Calculated properties

FeIr2Pt (C2/m) by DFT-r2SCAN -> atomic volume 14.1 A^3/atom
CaAl2SiO6 (Cc) by DFT-HSE06 -> theoretical VBM–CBM gap 6.65 eV
tetragonal La5SnTe4 (#87) by r²SCAN+rVV10 -> atomic volume 34.3 A^3/atom
trigonal Rb3KLi2Bi2 (#156) by DFT-HSE06 -> theoretical minimum direct band gap 0.56 eV, theoretical Eg (with SOC) 0.00 eV
NaSb (P21/c), electrons by r²SCAN+SOC (remark: The undoped crystal's own electrons and holes change the coefficient by 10 μV/K or more up to 10¹⁸ per cm³ at 600 K and up to 10¹⁹ at 900 K, and the second set's often at heavier doping and lower temperature too. Those values hang on the gap, and on giving electrons and holes the same relaxation time. r2SCAN usually makes a gap too narrow. HSE06 gives these bands a gap of 0.89 eV) -> Seebeck coefficient (1e+18 cm⁻³ doping, 900 K) -242 uV/K, Seebeck coefficient (1e+19 cm⁻³ doping, 900 K) -394 uV/K, Seebeck coefficient (1e+20 cm⁻³ doping, 900 K) -246 uV/K, Seebeck coefficient (1e+21 cm⁻³ doping, 900 K) -110 uV/K
cubic Ta15W (#221) by DFT-r2SCAN -> reflectivity (450 nm) 42 %, reflectivity (550 nm) 37 %, reflectivity (633 nm) 49 %, reflectivity (650 nm) 54 %
triclinic AgB2S4O16 (#2) by DFT-r2SCAN -> elastic stiffness C45 -1.5 GPa, elastic stiffness C46 9.1 GPa, elastic stiffness C56 -3.2 GPa
tetragonal Sr2Rh3CuSb4 (#115) by DFT-r2SCAN -> DOS at EF with SOC 0.49 per eV per atom